DFT results

* Sc3V13C14 [R32], H interstitial defect (H_i): r2SCAN interstitial hydrogen binding energy 1.15 eV, V(host + one H atom) − V(host) 0.5 Å3, Δμ_tot of the cell upon incorporation of a single H atom 0.00 μ_B
* HfTaCo5Ni [Immm], H interstitial defect (H_i): r2SCAN interstitial hydrogen binding energy 0.28 eV, V(host + one H atom) − V(host) 0.8 Å3, Δμ_tot of the cell upon incorporation of a single H atom -0.97 μ_B, drop in the cell's total magnetization with one H atom added 0.97 μ_B